At the r2SCAN+rVV10 level, LiBaGaSb2 (#119) shows a band centre from the valence band top (filled shells, Sb 5s) of -9.19 eV, an electrons per atom (filled shells, Sb 5p) of 4.2 and a band centre from the valence band top (filled shells, Sb 5p) of -2.38 eV.
According to r2SCAN+rVV10, MnSn2S3 (#62) has a band centre from the valence band top (filled shells, S 3p) of -3.54 eV.
At the r2SCAN+rVV10 level, RbY2CuTe4 (#63) shows a band centre from the valence band top (filled shells, Te 5s) of -10.98 eV, an electrons per atom (filled shells, Te 5p) of 4.8 and a band centre from the valence band top (filled shells, Te 5p) of -2.54 eV.
According to r2SCAN, InCrS2 (#8) has a band centre from the valence band top (filled shells, S 3p) of -2.97 eV.